First-principles data

Within r2SCAN, normal spinel Mg<sub>2</sub>O<sub>4</sub>Ti is found to have a unit cell volume (56 atoms) of 586.7 Å³ and a volume per atom of 10.48 Å³.